Simulation summary

At the GGA-PBEsol level, YPd3H (P63/mmc) shows a total magnetic moment of 0.00 μB per formula unit.
At the HSE level, CoPt (P4/nmm) shows a total magnetic moment of 2.41 μB per formula unit.
According to r²SCAN, Ga7Sn8WF40 (P-1) (remark: the magnetic order is undecided) has a total magnetic moment of 3.00 μB per formula unit.
At the r²SCAN level, TiNb3SiS4 (I4/mcm) (remark: the magnetic order is undecided) shows a total magnetic moment of 0.65 μB per formula unit.
At the r²SCAN level, ScPd2Al3 (P6/mmm) (remark: the magnetic order is undecided) shows a total magnetic moment of 0.07 μB per formula unit.
According to PBE+D3, GdAgGe (P-62m) (remark: in its own antiferromagnetic order) has a total magnetic moment of 0.00 μB per formula unit.
According to HSE, MgCu2F6 (P-31m) (remark: another spin order may be lower) has a total magnetic moment of 2.00 μB per formula unit.
According to r2SCAN+rVV10, Bi2MoO5 (P-1) has a total magnetic moment of 0.00 μB per formula unit.
At the r2SCAN+rVV10 level, Sb3Te7 (C2) shows a total magnetic moment of 0.00 μB per formula unit.
At the r²SCAN level, Ir2Co5 (R-3m) (remark: another spin order may be lower) shows a total magnetic moment of 10.54 μB per formula unit.
At the r²SCAN level, Bi4Ti3O12 (Cc) shows a total magnetic moment of 0.00 μB per formula unit.
According to r²SCAN, SrMnF6 (R-3m) (remark: other calculations of this phase find no net moment) has a total magnetic moment of 3.00 μB per formula unit.
At the GGA-PBEsol level, Ru3Co3Ni2Al4 (P2/m) (remark: another spin order may be lower) shows a total magnetic moment of 1.74 μB per formula unit.
According to r²SCAN, LaFeAl11 (C2/m) has a total magnetic moment of 0.00 μB per formula unit.
At the r²SCAN level, TlVO2F2 (Ama2) shows a total magnetic moment of 0.00 μB per formula unit.
According to r²SCAN, LaCu3Al4O12 (Im-3) has a total magnetic moment of 0.00 μB per formula unit.